Computed values

Mg$_{4}$Pd$_{5}$Ga (space group #123) was studied in r²SCAN, where its Drude plasma energy ħΩ_p equals 6.59 eV, its √⟨v_F²⟩ equals 8.16 ×10⁵ m/s, its ρ$_{0}$ × λ equals 10.3 ×10⁻¹⁶ Ω m², its ħω_p,min equals 6.58 eV, its plasma frequency along the direction where it is highest equals 6.61 eV and its product of resistivity and electron mean free path along the most favourable axis equals 9.68 ×10⁻¹⁶ Ω m².
Within PBEsol, W$_{3}$RuS$_{4}$ (space group #2) is found to have a DOS near E$_{F}$ (about ±0.4 eV) of 0.450 states/eV per atom, a G$_{VRH}$ of 80.77 GPa, a VRH-averaged elastic modulus E of 209.1 GPa, a Poisson's ratio (Voigt–Reuss–Hill average) of 0.294, a longitudinal sound velocity v$_{l}$ (polycrystalline) of 5.175 km/s and a polycrystalline transverse sound velocity of 2.793 km/s.
KTl$_{2}$WF$_{6}$ (space group #14) was studied in r2SCAN+U, where its site-projected magnetic moment of W equals 1.51 μB.
Within HSE06, interstitial hydrogen in TiGeO$_{4}$ (space group #14) (remark: further charges may be stable) is found to have an E(0/+) - E$_{VBM}$ of 3.03 eV and an E$_{CBM}$ - E(0/+) of 0.19 eV.
Within r2SCAN + spin-orbit coupling, CaPd$_{3}$Ti$_{4}$O$_{12}$ (space group #204) is found to have an energy separation of the spin-split valence bands of 0.00 meV, a valence-band linear Rashba/Dresselhaus spin-splitting coefficient of 0.00 eV Å, a spin-orbit split-off energy of the conduction band of 0.028 eV, a conduction-band spin splitting of 0.00 meV and a spin-splitting strength α in the conduction band of 0.00 eV Å.
Within full matrix elements in PBEsol, on HSE06's bands, BeTe (space group F-43m) (carriers: holes) is found to have a hole mobility μ$_{h}$ (full matrix elements) of 780 cm2/V·s.
Ba$_{3}$RhZn (space group #59) was studied in r2SCAN+rVV10, where its real part ε$_{1}$ of the complex permittivity for 633 nm light equals 0.26 and its optical dielectric constant (imaginary part, 633 nm) equals 15.
Within LDA, zinc-blende BN (+1.2% uniaxial strain along [111]) is found to have a strain energy per atom of 2.583 meV per atom and a uniaxial stress (+ tensile, − compressive) of 11.87 GPa.